Computed values

| Crystal | Space group | Method | Optical dielectric constant (real part, 633 nm) | Optical dielectric constant (imaginary part, 633 nm) |
|---|---|---|---|---|
| Au11LaZn | C2/m | r2SCAN meta-GGA | -11 | 15 |